DFT results

We ran r²SCAN shifted to the HSE06 gap on O3 Pb2 (R-3, No. 148) and found that its refractive index for 589 nm light polarised normal to the c axis is 2.45 and its n (E ∥ c, λ = 589 nm) is 2.38. When As1 Bi1 O1 Sr4 (I4mm, No. 107) is calculated with r²SCAN+rVV10 shifted to the HSE06 gap, the refractive index for 589 nm light polarised normal to the c axis is 3.36 and the n (E ∥ c, λ = 589 nm) is 3.11.